Calculated properties

r2SCAN+rVV10 predicts that amorphous B₁₁C₄₀H₄₉ (at.%, mass density 1.324 g cm⁻³) (remark: a learned potential made the glass) has a vibrational entropy at 300 K of 0.888 k_B per atom and a zero-point energy of 221 meV atom⁻¹.
r2SCAN+rVV10 predicts that amorphous (ZnO)₀.₅₇₁(In₂O₃)₀.₁₆₁(ZrO₂)₀.₁₈₆(Ga₂O₃)₀.₀₈₁ (remark: a learned potential made the glass) has a vibrational entropy at 300 K of 2.66 k_B per atom and a zero-point energy of 61.3 meV atom⁻¹.
r2SCAN+rVV10 predicts that amorphous (SrO)₀.₄₄₃(Al₂O₃)₀.₁₉₈(SiO₂)₀.₃₅₉ (remark: a learned potential made the glass) has a vibrational entropy at 300 K of 2.23 k_B per atom and a zero-point energy of 82.4 meV atom⁻¹.
DFT (r2SCAN) gives Fe₆₀Co₂₈Zr₁₂ glass (remark: a learned potential made the glass) a vibrational entropy at 300 K of 3.67 k_B per atom and a zero-point energy of 35.2 meV atom⁻¹.
r2SCAN+rVV10 gives amorphous Ge50Te33Se17 (remark: a learned potential made the glass) a vibrational entropy at 300 K of 5.23 k_B per atom and a zero-point energy of 22.8 meV atom⁻¹.
r2SCAN+rVV10 gives amorphous Si₄₈B₂₇N₂₅ (at.%, mass density 2.576 g cm⁻³) (remark: a learned potential made the glass) a vibrational entropy at 300 K of 1.59 k_B per atom and a zero-point energy of 97.2 meV atom⁻¹.
r2SCAN+rVV10 gives amorphous (Al₂O₃)₀.₅₃₈(MgO)₀.₄₆₂ (remark: a learned potential made the glass) a vibrational entropy at 300 K of 1.68 k_B per atom and a zero-point energy of 86.8 meV atom⁻¹.
r2SCAN+rVV10 gives amorphous (HfO₂)₀.₉₃(TiO₂)₀.₀₇ (remark: a learned potential made the glass) a vibrational entropy at 300 K of 2.43 k_B per atom and a zero-point energy of 68.2 meV atom⁻¹.
r2SCAN+rVV10 gives amorphous Si₀.₆₇Ca₀.₃₃O₁.₂₅₆N₀.₂₇₆ (remark: a learned potential made the glass) a vibrational entropy at 300 K of 1.85 k_B per atom and a zero-point energy of 93.2 meV atom⁻¹.
DFT (r2SCAN) gives Mo₆₈Ta₂₆Si₆ glass (remark: a learned potential made the glass; some cells are partly ordered) a vibrational entropy at 300 K of 4.11 k_B per atom and a zero-point energy of 30.8 meV atom⁻¹.
r2SCAN+rVV10 gives amorphous (SiO₂)₀.₇₁₄(B₂O₃)₀.₁₉(ZrO₂)₀.₀₉₅ (remark: a learned potential made the glass) a vibrational entropy at 300 K of 1.76 k_B per atom and a zero-point energy of 109 meV atom⁻¹.
DFT (r2SCAN) gives Zr₆₄Cu₃₆ glass (remark: a learned potential made the glass) a vibrational entropy at 300 K of 4.59 k_B per atom and a zero-point energy of 25.8 meV atom⁻¹.